Computed values

1. PdAs2 (space group Pa-3): DFT (r2SCAN) plasma frequency ω_p 2.0 eV, rms electron speed at E_F 0.43 ×10⁶ m/s, Fermi-level density of states g(E_F) summed over spin 0.15 per eV per atom, λ 0.10, electron-phonon coupling parameter for transport 0.10, median phonon energy weighted by α_tr²F(ω)/ω 20 meV
2. Sc3As2 (scandium arsenide) (space group Pnma, orthorhombic): DFT (r2SCAN) plasma frequency ω_p 1.8 eV, rms electron speed at E_F 0.21 ×10⁶ m/s, Fermi-level density of states g(E_F) summed over spin 0.59 per eV per atom, λ 0.24, electron-phonon coupling parameter for transport 0.26, median phonon energy weighted by α_tr²F(ω)/ω 22 meV
3. CaPd5As2 (calcium palladium arsenide) (space group Immm, orthorhombic): DFT (r2SCAN) plasma frequency ω_p 3.4 eV, rms electron speed at E_F 0.31 ×10⁶ m/s, logarithmic average phonon frequency ω_log 10 meV, Allen–Dynes root-mean-square phonon frequency ω_2 13 meV, λ⟨ω²⟩ 150 meV², phonon energy at which the cumulative electron-phonon coupling λ(ω) reaches half its total 9.6 meV
4. Y6ScSe8 (yttrium scandium selenide) (space group Fm-3m, cubic): DFT (r2SCAN) plasma frequency ω_p 4.2 eV, rms electron speed at E_F 0.66 ×10⁶ m/s, Fermi-level density of states g(E_F) summed over spin 0.39 per eV per atom, λ 0.42, electron-phonon coupling parameter for transport 0.58, median phonon energy weighted by α_tr²F(ω)/ω 13 meV
5. C15 LuRh2 (space group Fd-3m): DFT (r2SCAN) plasma frequency ω_p 3.9 eV, rms electron speed at E_F 0.44 ×10⁶ m/s, Fermi-level density of states g(E_F) summed over spin 0.49 per eV per atom, λ 0.33, electron-phonon coupling parameter for transport 0.34, median phonon energy weighted by α_tr²F(ω)/ω 14 meV
6. Ta2Co intermetallic (space group I4/mcm, tetragonal): DFT (r2SCAN) plasma frequency ω_p 3.7 eV, rms electron speed at E_F 0.33 ×10⁶ m/s, Fermi-level density of states g(E_F) summed over spin 0.74 per eV per atom, λ 0.54, electron-phonon coupling parameter for transport 0.55, median phonon energy weighted by α_tr²F(ω)/ω 14 meV
7. Pd4Au3In intermetallic (space group I4/mmm, tetragonal): DFT (r2SCAN) plasma frequency ω_p 4.5 eV, rms electron speed at E_F 0.84 ×10⁶ m/s, Fermi-level density of states g(E_F) summed over spin 0.18 per eV per atom, λ 0.08, electron-phonon coupling parameter for transport 0.08, median phonon energy weighted by α_tr²F(ω)/ω 12 meV
8. Ni3B (trinickel boride) (space group Pnma, orthorhombic): DFT (r2SCAN) plasma frequency ω_p 3.6 eV, rms electron speed at E_F 0.27 ×10⁶ m/s, logarithmic average phonon frequency ω_log 23 meV, Allen–Dynes root-mean-square phonon frequency ω_2 31 meV, λ⟨ω²⟩ 190 meV², phonon energy at which the cumulative electron-phonon coupling λ(ω) reaches half its total 22 meV